r2SCAN meta-GGA run on Ba3Ag2Zn2 (space group Immm) finished: stiffness coefficient c11 = 31.5 GPa, stiffness coefficient c12 = 23.0 GPa, stiffness coefficient c13 = 16.2 GPa, stiffness coefficient c22 = 37.7 GPa, stiffness coefficient c23 = 23.4 GPa, stiffness coefficient c33 = 22.9 GPa
r²SCAN+rVV10 run on Ca4AsBr5 (space group C2/m, monoclinic) finished: stiffness coefficient c11 = 66.2 GPa, stiffness coefficient c12 = 10.3 GPa, stiffness coefficient c13 = 9.1 GPa, stiffness coefficient c22 = 58.2 GPa, stiffness coefficient c23 = 17.1 GPa, stiffness coefficient c33 = 39.4 GPa
r2SCAN meta-GGA run on Zr2Ga2Al (space group Fdd2, orthorhombic) finished: stiffness coefficient c11 = 245 GPa, stiffness coefficient c12 = 71.1 GPa, stiffness coefficient c13 = 53.0 GPa, stiffness coefficient c22 = 207 GPa, stiffness coefficient c23 = 82.0 GPa, stiffness coefficient c33 = 238 GPa
r²SCAN+rVV10 run on Sr2Ca2Bi2S (space group I4/mmm, tetragonal) finished: stiffness coefficient c11 = 95.3 GPa, stiffness coefficient c12 = 9.8 GPa, stiffness coefficient c13 = 13.3 GPa, stiffness coefficient c33 = 89.6 GPa, stiffness coefficient c44 = 19.7 GPa, stiffness coefficient c66 = 22.0 GPa
r²SCAN+rVV10 run on C10H6Cl6N2Zn (space group P-4b2, tetragonal) finished: stiffness coefficient c11 = 26.8 GPa, stiffness coefficient c12 = 13.3 GPa, stiffness coefficient c13 = 9.7 GPa, stiffness coefficient c33 = 37.2 GPa, stiffness coefficient c44 = 4.5 GPa, stiffness coefficient c66 = 15.3 GPa
r²SCAN+rVV10 run on In2S (space group P31m, trigonal) finished: stiffness coefficient c11 = 57.0 GPa, stiffness coefficient c12 = 13.0 GPa, stiffness coefficient c13 = 21.5 GPa, stiffness coefficient c33 = 49.0 GPa, stiffness coefficient c44 = 15.7 GPa, stiffness coefficient c15 = 13.1 GPa
r2SCAN meta-GGA run on Zr2GaGe (space group P21/m) finished: stiffness coefficient c44 = 132 GPa, stiffness coefficient c55 = 77.6 GPa, stiffness coefficient c66 = 67.6 GPa, stiffness coefficient c15 = -26.2 GPa, stiffness coefficient c25 = 16.4 GPa, stiffness coefficient c35 = -4.3 GPa
r2SCAN meta-GGA run on KAgCO3 (space group Ibca) finished: stiffness coefficient c44 = 7.4 GPa, stiffness coefficient c55 = 16.1 GPa, stiffness coefficient c66 = 15.3 GPa
r²SCAN+rVV10 run on YSc2Te4 (space group C2/m, monoclinic) finished: stiffness coefficient c46 = 3.4 GPa
r²SCAN+U run on ScU3O10 (space group P-1, triclinic) finished: stiffness coefficient c11 = 162 GPa, stiffness coefficient c12 = 107 GPa, stiffness coefficient c13 = 87.7 GPa, stiffness coefficient c22 = 215 GPa, stiffness coefficient c23 = 105 GPa, stiffness coefficient c33 = 207 GPa
r2SCAN meta-GGA run on BaIn2O4 (space group P2_1/m, monoclinic) finished: stiffness coefficient c46 = 0.4 GPa
r²SCAN+rVV10 run on C10H10LiNO3 (space group C2, monoclinic) finished: stiffness coefficient c11 = 28.6 GPa, stiffness coefficient c12 = 15.6 GPa, stiffness coefficient c13 = 11.5 GPa, stiffness coefficient c22 = 26.0 GPa, stiffness coefficient c23 = 7.6 GPa, stiffness coefficient c33 = 22.2 GPa